With Boltzmann equation in r2SCAN, with As's mass set to 127.6, we obtain for Gd3As2Te in P-3m1 (temperature: 300, mass of: As, mass: 127.6) (remark: without scattering by electrons or spins; metallic, and in good metals electrons carry most of the heat; the lattice part leaves out scattering by electrons, so may be too high) a κ<sub>L</sub> along b at 300 K (r2SCAN, phonon BTE, modified mass for one element) of 12.58 W/(m K) and a κ<sub>ph</sub> ∥ c (300 K, phonon BTE, DFT-r2SCAN, modified mass for one element) of 10.63 W/(m K).